{"compound": "GaSb", "system": "In migration by the interstitial mechanism, zinc-blende, charge +1", "method": "RPA+ on r2SCAN's orbitals", "remark": "r2SCAN's gap at that k-point is only 0.25 eV in one structure, and the RPA is unsure at small gaps", "3D migration barrier [eV]": 1.35}
{"compound": "monoclinic As1 Cd2 Na3 O6", "space_group": "C2/m", "system": "V(As) defect", "method": "DFT-HSE06", "(0/+1) donor level above the valence band [eV]": 0.76, "(0/+1) donor level below the conduction band [eV]": 2.21, "(-1/0) acceptor level above the valence band [eV]": 1.31, "(-1/0) acceptor level below the conduction band [eV]": 1.65, "(-2/-1) double acceptor level above the valence band [eV]": 2.30, "(-2/-1) double acceptor level below the conduction band [eV]": 0.67}
{"compound": "ZnO(10-10) [P63mc]/Zr3N4(100) [Pnma] junction", "method": "r2SCAN+rVV10 with HSE06 band edges", "VBM of ZnO relative to Zr3N4 [eV]": -1.32, "CBM of ZnO relative to Zr3N4 [eV]": -0.75}
{"compound": "K2EuSiSe5", "space_group": "P21/c", "method": "r2SCAN+rVV10", "stiffness matrix element C44 [GPa]": 10.7, "stiffness matrix element C55 [GPa]": 19.8, "stiffness matrix element C66 [GPa]": 11.7, "stiffness matrix element C15 [GPa]": 1.0, "stiffness matrix element C25 [GPa]": -3.8, "stiffness matrix element C35 [GPa]": 2.8}
{"compound": "orthorhombic La-Ir-Al compound La3Ir5Al6", "space_group": "Pmmn", "system": "recoil-free γ-ray resonance absorption by iridium-193", "method": "DFT-r2SCAN", "average isomer shift relative to Ir metal [mm/s]": 1.14}
{"compound": "orthorhombic Mg-Pd-Al compound MgPdAl", "space_group": "Imma", "method": "DFT-r2SCAN", "unscreened intraband plasma energy [eV]": 5.42, "minimum unscreened ħω_p over polarizations [eV]": 4.34, "quasi-static Q_LSPR (−ε_1/ε_2) at 633 nm": 0.30, "opaque-surface solar absorptance α_sol [%]": 35, "VLT (10 nm film) [%]": 25, "average interband ε₂ between 800 and 2500 nm": 36}
{"compound": "CuGaTeSe", "space_group": "Cc", "system": "at 600 K", "method": "r2SCAN+rVV10", "κ_L ∥ a (within one 100 nm grain) [W/(m·K)]": 2.3, "lattice thermal conductivity along the b axis within a single 100 nm grain [W/(m·K)]": 2.2, "intragranular κ_lat along the c axis (grain size 100 nm) [W/(m·K)]": 2.3}
{"compound": "monoclinic AuAgBr5 (gold silver bromide)", "space_group": "C2/m", "method": "DFT-r2SCAN", "remark": "doubtful: the cells may differ in a second way, such as a distortion that only some of them made, so their differences needn't come from the stated change", "DOS within ~0.2 eV of E_F [states/eV per atom]": 0.288}